DFT results

According to HSEsol, Pd<sub>4</sub>NiCuGa<sub>2</sub> in P4/mmm, #123 has a density of electronic states g(E) within roughly 0.2 eV on either side of the Fermi level of 0.292 states/eV per atom. According to rVV10, Cr<sub>2</sub>CSn in P6<sub>3</sub>/mmc, #194 has a density of electronic states g(E) within roughly 0.2 eV on either side of the Fermi level of 0.798 states/eV per atom, a spin polarization near the Fermi level of 13.80 % and a maximum local spin moment of 0.951 μB. According to r²SCAN+D3(BJ), Bi<sub>3</sub>Se<sub>4</sub> in R-3m, #166 (under 1 GPa pressure) has a density of electronic states g(E) within roughly 0.2 eV on either side of the Fermi level of 0.387 states/eV per atom. At the LDA (VWN) level, TaCo2B4 in Immm shows a density of electronic states g(E) within roughly 0.2 eV on either side of the Fermi level of 0.281 states/eV per atom.